Simulation summary

| compound | space group | functional | result |
|---|---|---|---|
| rhombohedral Bi₁₂In₁₉IrO₄₈ | R3̄ | r²SCANh | cell volume (hexagonal axes) 3492 Å³; number of atoms in the cell 240 |
| hexagonal B₁₄W₃Zr₂ | P6̄m2 | DFT (r2SCAN) | unit cell volume (Z = 1) 171.0 Å³ |
| orthorhombic Pt₃Te₂ | Cmcm | DFT (r2SCAN) | unit cell volume 406.0 Å³; number of formula units Z 4; volume per atom 20.30 Å³ |
| orthorhombic Nb₅Pd | Cmmm | DFT (r2SCAN) | unit cell volume 209.0 Å³; number of atoms in the cell 12 |